{"compound": "KBeMnTe3", "space_group": "Cmcm", "method": "r²SCAN+rVV10", "formation enthalpy [eV atom⁻¹]": -0.66}
{"compound": "ZrTiMo2Mg2C2", "space_group": "P3m1", "system": "2 + 2 superlattice", "method": "DFT-HSE06", "remark": "doubtful: it includes the strain energy of another functional's geometry", "formation enthalpy [eV atom⁻¹]": -0.28}
{"compound": "BaLa2Zn3", "space_group": "P4/mmm", "method": "N12", "formation enthalpy [eV atom⁻¹]": -0.20}
{"compound": "MgHf₂", "space_group": "#139", "method": "DFT-r2SCAN", "formation enthalpy [eV atom⁻¹]": 0.01}
{"compound": "WTi₂Se₆", "space_group": "#187", "method": "rev-vdW-DF2", "formation enthalpy [eV atom⁻¹]": -0.85}
{"compound": "tetragonal TlSe", "method": "r²SCAN+rVV10", "formation enthalpy [eV atom⁻¹]": -0.37, "experiment": "formation enthalpy -61.1 kJ/mol (tetragonal, 298 K)"}
{"compound": "Tl₂NpGeSe₄", "space_group": "#10", "method": "r²SCAN+rVV10", "formation enthalpy [eV atom⁻¹]": -0.84}
{"compound": "LuY₉Co₈Al₆", "space_group": "#6", "method": "DFT-r2SCAN", "formation enthalpy [eV atom⁻¹]": -0.25}
{"compound": "TaW₂Si₆", "space_group": "#21", "method": "DFT-r2SCAN", "formation enthalpy [eV atom⁻¹]": -0.31}
{"compound": "MgCd₂S₂Te", "space_group": "#156", "method": "DFT (LDA)", "formation enthalpy [eV atom⁻¹]": -0.77}
{"compound": "SrRuGe₃", "space_group": "#107", "method": "DFT-r2SCAN", "formation enthalpy [eV atom⁻¹]": -0.42}
{"compound": "Ba₄LaPu₃O₁₂", "space_group": "#229", "method": "DFT-r2SCAN", "formation enthalpy [eV atom⁻¹]": -3.26}
{"compound": "YIrSn₂", "space_group": "#63", "method": "DFT-r2SCAN", "formation enthalpy [eV atom⁻¹]": -0.69}
{"compound": "chalcopyrite ZnGeSb2", "space_group": "I-42d", "method": "HSE06+D3", "formation enthalpy [eV atom⁻¹]": 0.01}
{"compound": "MgMoO", "space_group": "#11", "system": "spin-restricted", "method": "DFT-r2SCAN", "formation enthalpy [eV atom⁻¹]": -1.80}
{"compound": "SrLa₂P₂N₆", "space_group": "#2", "method": "DFT-r2SCAN", "formation enthalpy [eV atom⁻¹]": -1.18}
{"compound": "Fr₃InP₂", "space_group": "#72", "method": "r²SCAN+rVV10", "formation enthalpy [eV atom⁻¹]": -0.46}
{"compound": "BaPdCuAl₅", "space_group": "#44", "method": "DFT-r2SCAN", "formation enthalpy [eV atom⁻¹]": -0.47}
{"compound": "SrIrCu₂", "space_group": "#160", "method": "DFT-r2SCAN", "formation enthalpy [eV atom⁻¹]": -0.10}
{"compound": "Ca₂TiTa₂N₅", "space_group": "#160", "method": "DFT-r2SCAN", "formation enthalpy [eV atom⁻¹]": -1.49}
{"compound": "La₂Y₂O₅", "space_group": "#166", "method": "DFT-r2SCAN", "formation enthalpy [eV atom⁻¹]": -3.46}
{"compound": "Zn₂SiO₄", "space_group": "#121", "method": "RPA@r²SCAN", "formation enthalpy [eV atom⁻¹]": -2.30, "experiment": "Zn2SiO4 (trigonal, R-3): formation enthalpy -1642 kJ/mol"}
{"compound": "BaNb₂O₃(PO₄)₂", "space_group": "#166", "method": "DFT-r2SCAN", "formation enthalpy [eV atom⁻¹]": -2.85}
{"compound": "Nd₃Pd₅Sn₅", "space_group": "#12", "method": "DFT-r2SCAN", "formation enthalpy [eV atom⁻¹]": -0.84}
{"compound": "V₃AuC₂", "space_group": "#194", "method": "DFT-r2SCAN", "formation enthalpy [eV atom⁻¹]": -0.48}
{"compound": "Cu₂Ga₂TaSe₅", "space_group": "#166", "method": "r²SCAN+rVV10", "formation enthalpy [eV atom⁻¹]": -0.40}
{"compound": "CuCdBeGaTe₄", "space_group": "#82", "method": "DFT-r2SCAN", "formation enthalpy [eV atom⁻¹]": -0.41}
{"compound": "Sm₂(CN₂)NCl", "space_group": "#65", "method": "DFT-r2SCAN", "formation enthalpy [eV atom⁻¹]": -1.56}
{"compound": "CsRh(SO4)2", "space_group": "P-3", "method": "DFT-r2SCAN", "formation enthalpy [eV atom⁻¹]": -1.50}
{"compound": "Nb₉AuIn", "space_group": "#107", "method": "DFT-r2SCAN", "formation enthalpy [eV atom⁻¹]": -0.06}
{"compound": "Pt₆Cu₂Al", "space_group": "#136", "method": "DFT-r2SCAN", "formation enthalpy [eV atom⁻¹]": -0.42}
{"compound": "Sr3Cu2O5", "space_group": "Immm", "method": "MACE-MPA-0 (machine-learned potential)", "formation enthalpy [eV atom⁻¹]": -2.08}